{"compound": "Rb2Ag2GeSe4", "space_group": "Fddd", "method": "r2SCAN+rVV10", "density of states effective mass for electrons [m0]": 0.26, "effective conduction band density of states (300 K) [per cm³]": 3.3e+18, "energy separation between the two lowest conduction bands [eV]": 0.87, "hole effective mass m_p* [m0]": 1.3, "hole density-of-states effective mass [m0]": 3.0, "valence band effective density of states N_v at 300 K [per cm³]": 1.3e+20}